Q: What does rVV10 give for C3Se8 (P-1, triclinic) (under 1 GPa pressure)?
A: The calculated electronic band gap is 0.8 eV.